Task: estimate the DFT (r2SCAN) result for Ti₂PtAuAl₂ [P-6m2].
Answer: saturation magnetisation μ_0M_s 0.21 T and spin polarization at the Fermi level -1 %

Task: estimate the r2SCANh result for Al17O21N3 [P1].
Answer: calculated energy gap 5.89 eV

Task: estimate the DFT (r2SCAN) result for TiSnO4 [I-4m2].
Answer: n (E ⊥ c) 2.219 and refractive index for light polarized along the c axis 2.158

Q: What does DFT (r2SCAN) give for GdPdGe [Pmmn]?
A: The largest on-site spin moment (sphere-integrated) is 7.10 Bohr magnetons and the altermagnetic stabilisation energy, min E_other − min EAM is -5.3 meV per magnetic atom.

Task: estimate the PET-OMat-S+D3(BJ) (machine-learned potential) result for MgAl2Se4 [R-3m].
Answer: atomic volume 23.8 Å^3/atom

Task: estimate the DFT (r2SCAN) result for BaPdTeO₆ [P312].
Answer: energy above the convex hull 0.0 meV per atom, atomisation energy per atom 4.34 eV per atom, crystal density 5.63 g/cm3 and DFT+SOC formation energy -1.506 eV per atom

Task: estimate the r2SCAN+rVV10 result for orthorhombic PtSi(100) deposited on cubic V₃Sn(111).
Answer: work of interfacial separation 4.68 J m⁻², shortest nearest-neighbor distance across the interface 2.36 Å and Φ(film) − Φ(substrate) 1.13 eV

Task: estimate the DFT (r2SCAN) result for Cs₂SnHgBr₆ [R-3].
Answer: mh* (harmonic average over directions) 0.445 m0

Task: estimate the MS-B86bl result for CsHgInF₆ [P312].
Answer: effective mass of electrons 0.88 m0

Task: estimate the DFT (r2SCAN) result for U₄Ni₁₁Ga₂₀ [C2/m].
Answer: Bader partial charge averaged over U sites 1.37 e, Bader partial charge averaged over Ni sites -0.57 e and Bader partial charge averaged over Ga sites 0.04 e

Task: estimate the DFT (r2SCAN) result for Ti₆InBi [Pm-3].
Answer: crystal density 6.78 g/cm3, formation energy with respect to competing phases -1 meV per atom, atomisation energy per atom 4.29 eV per atom and density of states at the Fermi level 0.69 per eV per atom

Task: estimate the DFT (r2SCAN) result for Sc₃MgRh₄ [R-3m].
Answer: Vzz at the Mg nucleus -0.03 ×10²¹ V/m²